Computed values

C₂H₁₂GaN₂O₁₁P₃ [No. 9]; r²SCAN+rVV10; energy separation between the two highest valence bands 0.00 eV
Ba2AgAu3Sb4 [P-4m2]; r²SCAN+rVV10; ε2^inter(3 eV) 13; ε2^inter(5 eV) 7.1
Hf3Mn4P4 [Immm]; DFT (r2SCAN) (remark: metallic, and in good metals electrons carry most of the heat); bulk-to-shear modulus ratio 1.44; longitudinal wave speed cL 5.29 km/s; vt 3.18 km/s; mean acoustic wave velocity 3.52 km/s; TD 432 K; glass limit of κ_lat 1.1 W/(m·K)
SrSb2 [P21/m], (010) surface, 8.7 Å film; DFT (r2SCAN); E_surf 0.5 J/m^2
In₆Al₂Sb₃P₃As₂ [No. 8]; hybrid DFT (HSE06); theoretical bandgap energy 0.4 eV
K₃Pu₂SbTe₆ [No. 12]; r²SCAN+rVV10; convex hull distance ΔE_hull 4 meV/atom; crystal binding energy relative to isolated atoms 3.50 eV/atom; calculated density 5.71 g/cc; formation energy with SOC -1.149 eV/atom
Ag₂BrI [No. 123]; hybrid DFT (HSE06); theoretical bandgap energy 1.7 eV
Sc₂Pd₉Sn [No. 123]; DFT (r2SCAN); DOS at the Fermi level 0.48 per eV per atom